First-principles data

compound, space group, case, functional, result
Mg₆Be₂₄Se₂₅S₅, P4̄m2, element: Mg, "r2SCAN+rVV10, harmonic", "r2SCAN wavenumber of the lowest Γ-point optical phonon (negative when imaginary) 14 cm-1; r2SCAN wavenumber of the highest optical mode at Γ excluding the non-analytical term 601 cm-1; DFT (r2SCAN) frequency of the lowest-lying period-doubling lattice mode (imaginary taken as negative) 6 cm-1; r²SCAN minimum phonon frequency (negative if imaginary, otherwise set to 0) 0 cm-1; r²SCAN maximum phonon frequency ω_max 606 cm-1; first moment of the normalized r2SCAN phonon density of states 308 cm-1"
PrNdF₆, P321, -, "r2SCAN, harmonic", r2SCAN wavenumber of the lowest Γ-point optical phonon (negative when imaginary) -10 cm-1; r2SCAN wavenumber of the highest optical mode at Γ excluding the non-analytical term 457 cm-1; DFT (r2SCAN) frequency of the lowest-lying period-doubling lattice mode (imaginary taken as negative) 39 cm-1; r²SCAN maximum phonon frequency ω_max 469 cm-1